Calculated properties

1. triclinic K2B4O7 (potassium tetraborate) (P-1, #2): PBE0 computed least direct gap 7.35 eV
2. orthorhombic Al1 C3 Y3 (Pmma, #51): r2SCAN+rVV10 states at the Fermi level 0.29 per eV per atom
3. orthorhombic La1 N1 Ru2 Sb1 (Cmcm, #63): r2SCAN states at the Fermi level per eV per atom of its element (La 5d) 0.24, states at the Fermi level per eV per atom of its element (La 4f) 0.080, states at the Fermi level per eV per atom of its element (Ru 4d) 0.50, states at the Fermi level per eV per atom of its element (Sb 5s) 0.018, states at the Fermi level per eV per atom of its element (Sb 5p) 0.12, states at the Fermi level per eV per atom of its element (N 2p) 0.14
4. tetragonal As2 Ru2 Zn1 (P-4c2, #116), (0 0 1) surface plane: r2SCAN work function 4.57 eV